crystal & method & remark & result \\
\hline
Pd$_{7}$Se$_{2}$(10$\bar{1}$) on BeAl$_{2}$O$_{4}$(101) & r2SCAN+rVV10 & this method failed a lab check: work of separation & ideal work of separation (W$_{sep}$) 1.28 J/m2 \\
La$_{2}$SiO$_{5}$(010) on KBr(100) & r2SCAN+rVV10 & - & ideal work of separation (W$_{sep}$) 0.67 J/m2; minimum atom–atom distance between film and substrate 2.58 angstrom; interfacial dipole 0.36 eV \\
NiAs(10$\bar{1}$0) on NiGe(001) & r2SCAN+rVV10 & - & ideal work of separation (W$_{sep}$) 1.87 J/m2; minimum atom–atom distance between film and substrate 2.30 angstrom; work function difference (film minus the substrate) 0.490 eV \\
GdNbO$_{4}$(010) on hexagonal BN(0001) & r2SCAN+rVV10 & - & ideal work of separation (W$_{sep}$) 0.31 J/m2; minimum atom–atom distance between film and substrate 2.91 angstrom; interfacial dipole 0.18 eV \\
InGaN$_{2}$(010) [wurtzite (10-10)] on BaSiO$_{3}$(001), coincidence cell 2 & r2SCAN+rVV10 & - & ideal work of separation (W$_{sep}$) 1.43 J/m2; minimum atom–atom distance between film and substrate 2.16 angstrom; interfacial dipole 1.69 eV \\
R-3m Bi2Te2S(0001) on I4/mmm Cs2HgO2(001) & r2SCAN+rVV10 & - & ideal work of separation (W$_{sep}$) 0.22 J/m2; minimum atom–atom distance between film and substrate 3.82 angstrom \\
P42/mnm MoO2(100) on I4/mmm Mn2Au(110) & r2SCAN+rVV10 & - & ideal work of separation (W$_{sep}$) 1.45 J/m2; minimum atom–atom distance between film and substrate 1.86 angstrom; work function difference (film minus the substrate) 1.51 eV \\
CuAl$_{2}$(110) on Ti$_{2}$InN(0001) & r2SCAN+rVV10 & - & ideal work of separation (W$_{sep}$) 3.67 J/m2; minimum atom–atom distance between film and substrate 2.61 angstrom; work function difference (film minus the substrate) -0.44 eV \\
Ba$_{2}$ZrO$_{4}$(001) on ScPdSb(100) & r2SCAN+rVV10 & - & ideal work of separation (W$_{sep}$) 0.669 J/m2; minimum atom–atom distance between film and substrate 2.20 angstrom; interfacial dipole -1.90 eV \\
Mo$_{5}$Si$_{3}$(101) on Mg(0001) & r2SCAN+rVV10 & - & ideal work of separation (W$_{sep}$) 2.44 J/m2; minimum atom–atom distance between film and substrate 2.62 angstrom; work function difference (film minus the substrate) 0.74 eV \\
P-1 HfZrO4(001) [baddeleyite (001)] on P42/mnm RuIn3(100) & r2SCAN+rVV10 & - & ideal work of separation (W$_{sep}$) 0.878 J/m2; minimum atom–atom distance between film and substrate 2.20 angstrom; interfacial dipole -0.0911 eV \\
KYS$_{2}$(0001) on CeO$_{2}$(111) & r2SCAN+rVV10 & - & ideal work of separation (W$_{sep}$) 0.447 J/m2; minimum atom–atom distance between film and substrate 3.08 angstrom; interfacial dipole -3.00 eV \\
Sb(0001)/orthorhombic perovskite-type NaTaO$_{3}$(120) & r2SCAN+rVV10 & this method failed a lab check: a work of adhesion's change between two substrates & separation work 0.24 J/m2; work of adhesion W$_{ad}$ (at most 2γ_metal) 0.24 J/m2 \\
R-3c Zr3O(0001) on Fm-3m Pd(111) & r2SCAN+rVV10 & - & ideal work of separation (W$_{sep}$) 5.49 J/m2; minimum atom–atom distance between film and substrate 2.50 angstrom; work function difference (film minus the substrate) -0.90 eV \\
CuAu(101) on Al2SiO5(101) (andalusite structure) & r2SCAN+rVV10 & this method failed a lab check: a work of adhesion's change between two substrates & separation work 0.640 J/m2; work of adhesion W$_{ad}$ (at most 2γ_metal) 0.641 J/m2; wetting angle 123 degrees \\
Fm-3m Au(100) on Fm-3m RbCl(100) & r2SCAN+rVV10 & this method failed a lab check: work of separation & ideal work of separation (W$_{sep}$) 0.406 J/m2 \\
Fm-3m MgSe(100) on Pnma Ba3GeO(010) & r2SCAN+rVV10 & - & ideal work of separation (W$_{sep}$) 0.70 J/m2; minimum atom–atom distance between film and substrate 1.93 angstrom; interfacial dipole 1.31 eV \\
R-3c AlF3(01-12) on P-3m1 SrZn2P2(0001) & r2SCAN+rVV10 & - & ideal work of separation (W$_{sep}$) 0.30 J/m2; minimum atom–atom distance between film and substrate 2.11 angstrom; interfacial dipole -0.53 eV \\
Ag$_{3}$AsSe$_{3}$(11$\bar{2}$0) on Zn$_{3}$Mo$_{2}$O$_{9}$(001) & r2SCAN+rVV10 & - & ideal work of separation (W$_{sep}$) 0.466 J/m2; minimum atom–atom distance between film and substrate 2.35 angstrom; interfacial dipole -0.233 eV \\
Im-3m Ta(100) on Pnnm CuSe2(010) & r2SCAN+rVV10 & - & ideal work of separation (W$_{sep}$) 4.77 J/m2; minimum atom–atom distance between film and substrate 2.61 angstrom; work function difference (film minus the substrate) -1.41 eV \\
R-3m BaTiF6(11-20) on I41/amd SrCu2O2(101) & r2SCAN+rVV10 & - & ideal work of separation (W$_{sep}$) 0.607 J/m2; minimum atom–atom distance between film and substrate 2.12 angstrom; interfacial dipole 1.37 eV \\
HfN(100) on HoNiSb(100) & r2SCAN+rVV10 & this method failed a lab check: work of separation & ideal work of separation (W$_{sep}$) 2.27 J/m2 \\
tetragonal MoO$_{2}$(101) on Sb(0001) & r2SCAN+rVV10 & - & ideal work of separation (W$_{sep}$) 0.729 J/m2; minimum atom–atom distance between film and substrate 2.68 angstrom \\
NiS(11$\bar{2}$0) on Na$_{2}$Te(110) & r2SCAN+rVV10 & this method failed a lab check: work of separation & ideal work of separation (W$_{sep}$) 0.598 J/m2 \\
Co(0001)/TiO$_{2}$(100) (rutile type) & r2SCAN+rVV10 & this method failed a lab check: a work of adhesion's change between two substrates & separation work 1.11 J/m2; work of adhesion W$_{ad}$ (at most 2γ_metal) 1.11 J/m2; wetting angle 124 degrees \\
SrTe(100) on TiO$_{2}$(112) [I4$_{1}$/amd] & r2SCAN+rVV10 & - & ideal work of separation (W$_{sep}$) 0.46 J/m2; minimum atom–atom distance between film and substrate 2.36 angstrom; interfacial dipole -1.02 eV \\
P42/mnm ZnF2(100) on P41212 TeO2(101) & r2SCAN+rVV10 & - & ideal work of separation (W$_{sep}$) 0.50 J/m2; minimum atom–atom distance between film and substrate 2.00 angstrom; interfacial dipole 1.06 eV \\
WS$_{2}$(0001) on CeO$_{2}$(111) & r2SCAN+rVV10 & - & ideal work of separation (W$_{sep}$) 0.35 J/m2; minimum atom–atom distance between film and substrate 3.03 angstrom; interfacial dipole -0.01 eV \\
hexagonal Co(0001) on cubic CdSe(110) & r2SCAN+rVV10 & this method failed a lab check: work of separation & ideal work of separation (W$_{sep}$) 1.45 J/m2 \\
YAg(110) on Co$_{2}$FeAl(110) & r2SCAN+rVV10 & - & ideal work of separation (W$_{sep}$) 2.94 J/m2; minimum atom–atom distance between film and substrate 2.52 angstrom; work function difference (film minus the substrate) -1.41 eV \\
NbIr$_{3}$(110) on SnO$_{2}$(110) & r2SCAN+rVV10 & this method failed a lab check: work of separation & ideal work of separation (W$_{sep}$) 2.08 J/m2 \\
Pnnm PtGe2(110) on Pm-3n Nb3Sn(110) & r2SCAN+rVV10 & - & ideal work of separation (W$_{sep}$) 4.38 J/m2; minimum atom–atom distance between film and substrate 2.54 angstrom; work function difference (film minus the substrate) 0.86 eV \\